crystal	space group	method	result
SrMoO4	Cmcm	DFT-r2SCAN	conventional cell volume (24 atoms) 397.6 Å³; volume per atom 16.57 Å³
V2Re	P-3m1	DFT (LDA)	conventional cell volume (3 atoms) 39.18 Å³